| Crystal | Symmetry | Functional | Remark | Result |
|---|---|---|---|---|
| vanadium tetraphosphide | C2/c | r2SCAN | - | elastic tensor component C44 19.6 GPa; elastic tensor component C55 71.7 GPa; elastic tensor component C66 108 GPa; elastic tensor component C15 23.3 GPa; elastic tensor component C25 -0.7 GPa; elastic tensor component C35 34.9 GPa |
| BaRuO4F | P-1 | r2SCAN | - | elastic tensor component C11 72.3 GPa; elastic tensor component C12 16.5 GPa; elastic tensor component C13 30.8 GPa; elastic tensor component C22 54.3 GPa; elastic tensor component C23 17.2 GPa; elastic tensor component C33 41.4 GPa |
| Sc4Mg3Ag | P4/mmm | r2SCAN | - | elastic tensor component C11 82.2 GPa; elastic tensor component C12 49.3 GPa; elastic tensor component C13 49.4 GPa; elastic tensor component C33 66.4 GPa; elastic tensor component C44 53.6 GPa; elastic tensor component C66 54.7 GPa |
| Hg3O2Cl2 | P21/c | r2SCAN | - | elastic tensor component C44 9.4 GPa; elastic tensor component C55 12.5 GPa; elastic tensor component C66 17.7 GPa; elastic tensor component C15 -0.1 GPa; elastic tensor component C25 -4.7 GPa; elastic tensor component C35 -1.7 GPa |
| BaAg2SbAs | P4/nmm | r2SCAN+rVV10 | - | elastic tensor component C11 92.3 GPa; elastic tensor component C12 47.4 GPa; elastic tensor component C13 50.8 GPa; elastic tensor component C33 91.2 GPa; elastic tensor component C44 26.1 GPa; elastic tensor component C66 19.8 GPa |
| La3Ag2Al4 | C2/m | r2SCAN | - | elastic tensor component C46 -2.0 GPa |
| La2Pt4CuAl3 | P-4m2 | r2SCAN | elastically unstable | elastic tensor component C11 145 GPa; elastic tensor component C12 87.4 GPa; elastic tensor component C13 116 GPa; elastic tensor component C33 164 GPa; elastic tensor component C44 45.0 GPa; elastic tensor component C66 -13.3 GPa |
| Y2NiCuC | P4/mmm | r2SCAN | - | elastic tensor component C11 206 GPa; elastic tensor component C12 41.9 GPa; elastic tensor component C13 54.0 GPa; elastic tensor component C33 283 GPa; elastic tensor component C44 36.4 GPa; elastic tensor component C66 35.1 GPa |
| Dy2Co(SO4)2(TeO3)2 | P-1 | r2SCAN+U | - | elastic tensor component C24 1.2 GPa; elastic tensor component C25 -11.0 GPa; elastic tensor component C26 -2.3 GPa; elastic tensor component C34 9.5 GPa; elastic tensor component C35 -4.2 GPa; elastic tensor component C36 11.9 GPa |
| BaLa2FeS5 | I4/mcm | r2SCAN | - | elastic tensor component C11 105 GPa; elastic tensor component C12 43.6 GPa; elastic tensor component C13 38.9 GPa; elastic tensor component C33 106 GPa; elastic tensor component C44 37.7 GPa; elastic tensor component C66 39.1 GPa |
| RbCoC4O4 | C2/c | r2SCAN | - | elastic tensor component C44 6.7 GPa; elastic tensor component C55 5.4 GPa; elastic tensor component C66 3.5 GPa; elastic tensor component C15 1.5 GPa; elastic tensor component C25 -0.1 GPa; elastic tensor component C35 0.8 GPa |
| CaMnF5 | C2/c | r2SCAN+U | - | elastic tensor component C46 -7.6 GPa |
| Cs4Cu3F10 | C2 | r2SCAN and HSE06 | - | elastic tensor component C46 1.6 GPa |
| alpha-P3N5 | C2/c | r2SCAN | - | elastic tensor component C44 114 GPa; elastic tensor component C55 125 GPa; elastic tensor component C66 113 GPa; elastic tensor component C15 -43.8 GPa; elastic tensor component C25 -13.3 GPa; elastic tensor component C35 -25.3 GPa |
| CuMoF6 | P-1 | r2SCAN+U | - | elastic tensor component C44 23.1 GPa; elastic tensor component C55 42.9 GPa; elastic tensor component C66 26.1 GPa; elastic tensor component C14 12.4 GPa; elastic tensor component C15 -6.9 GPa; elastic tensor component C16 -2.8 GPa |
| Ca5MnSe6 | C2/m | r2SCAN+rVV10 | - | elastic tensor component C11 103 GPa; elastic tensor component C12 30.2 GPa; elastic tensor component C13 36.3 GPa; elastic tensor component C22 103 GPa; elastic tensor component C23 36.0 GPa; elastic tensor component C33 97.3 GPa |
| Pd6PtSi | R-3 | r2SCAN | - | elastic tensor component C11 237 GPa; elastic tensor component C12 135 GPa; elastic tensor component C13 148 GPa; elastic tensor component C33 209 GPa; elastic tensor component C44 22.3 GPa; elastic tensor component C14 -7.1 GPa |
| Sr8ZnIn2 | C2/m | r2SCAN | - | elastic tensor component C46 1.1 GPa |
| Hg2TeS | I-42d | r2SCAN+rVV10 | - | elastic tensor component C11 60.6 GPa; elastic tensor component C12 45.5 GPa; elastic tensor component C13 46.6 GPa; elastic tensor component C33 60.6 GPa; elastic tensor component C44 20.8 GPa; elastic tensor component C66 16.7 GPa |
| Ag2Sn2Te3 | P21/c | r2SCAN+rVV10 | - | elastic tensor component C44 6.6 GPa; elastic tensor component C55 12.6 GPa; elastic tensor component C66 16.9 GPa; elastic tensor component C15 6.0 GPa; elastic tensor component C25 -4.2 GPa; elastic tensor component C35 -5.8 GPa |
| La2Ge2Bi | Cmmm | r2SCAN+rVV10 | - | elastic tensor component C11 113 GPa; elastic tensor component C12 41.6 GPa; elastic tensor component C13 41.6 GPa; elastic tensor component C22 107 GPa; elastic tensor component C23 39.2 GPa; elastic tensor component C33 116 GPa |
| ZnRuTaO6 | P42nm | r2SCAN | - | elastic tensor component C11 251 GPa; elastic tensor component C12 182 GPa; elastic tensor component C13 155 GPa; elastic tensor component C33 395 GPa; elastic tensor component C44 85.8 GPa; elastic tensor component C66 177 GPa |
| K3Au5Tl | Imma | r2SCAN | - | elastic tensor component C44 23.2 GPa; elastic tensor component C55 21.0 GPa; elastic tensor component C66 11.0 GPa |
| BaCa2LaTe4 | P2/m | r2SCAN+rVV10 | - | elastic tensor component C46 14.4 GPa |
| GaMoO3 | C2/c | r2SCAN+U | - | elastic tensor component C46 -14.1 GPa |
| C9H15N3O | P-1 | r2SCAN+rVV10 | - | elastic tensor component C11 22.1 GPa; elastic tensor component C12 8.5 GPa; elastic tensor component C13 6.5 GPa; elastic tensor component C22 34.2 GPa; elastic tensor component C23 10.1 GPa; elastic tensor component C33 17.9 GPa |
| LaCuMg2Se4 | Cmcm | r2SCAN | - | elastic tensor component C11 135 GPa; elastic tensor component C12 40.1 GPa; elastic tensor component C13 44.9 GPa; elastic tensor component C22 108 GPa; elastic tensor component C23 49.7 GPa; elastic tensor component C33 94.6 GPa |
| Na8Si7O18 | R-3m | r2SCAN | - | elastic tensor component C11 246 GPa; elastic tensor component C12 93.4 GPa; elastic tensor component C13 71.7 GPa; elastic tensor component C33 220 GPa; elastic tensor component C44 64.1 GPa; elastic tensor component C14 9.1 GPa |
| KTe3O6F | R-3 | r2SCAN | - | elastic tensor component C11 92.7 GPa; elastic tensor component C12 38.1 GPa; elastic tensor component C13 18.3 GPa; elastic tensor component C33 30.8 GPa; elastic tensor component C44 9.8 GPa; elastic tensor component C14 2.3 GPa |
| SbS24I3 | R3m | r2SCAN+rVV10 | - | elastic tensor component C11 24.4 GPa; elastic tensor component C12 9.3 GPa; elastic tensor component C13 6.0 GPa; elastic tensor component C33 15.0 GPa; elastic tensor component C44 5.9 GPa; elastic tensor component C14 0.9 GPa |
| Sc4AsS2 | Cmcm | r2SCAN | - | elastic tensor component C44 38.0 GPa; elastic tensor component C55 51.9 GPa; elastic tensor component C66 80.9 GPa |
| ZnCrN2 | I-42d | r2SCAN | - | elastic tensor component C11 246 GPa; elastic tensor component C12 145 GPa; elastic tensor component C13 155 GPa; elastic tensor component C33 260 GPa; elastic tensor component C44 103 GPa; elastic tensor component C66 91.7 GPa |